Re₂BeO₈ (P3̄m1, #164)
functional: r²SCAN+rVV10
volume of the conventional unit cell: 149.2 Å³
number of atoms in the cell: 11
volume per atom: 13.56 Å³

TiMo (C2/m)
functional: PBEsol
volume of the conventional unit cell (Z = 4): 125.8 Å³

Al₁₂Bi₂Ba₆O₂₇ (R3, #146)
functional: r²SCAN
volume of the conventional unit cell (hexagonal axes): 2128 Å³
number of atoms in the cell: 141
volume per atom: 15.09 Å³

Re₂Hf (P6₃/mmc, #194)
functional: SevenNet-l3i5 (machine-learned potential)
volume of the conventional unit cell: 209.2 Å³
number of formula units Z: 4